Simulation summary

Q: What does r²SCAN+rVV10 give for C14H18N2O (P-1)?
A: The ΔE_hull is 147 meV per atom, the cohesive energy (E_coh) is 4.76 eV/atom and the calculated density is 1.31 g/cm3.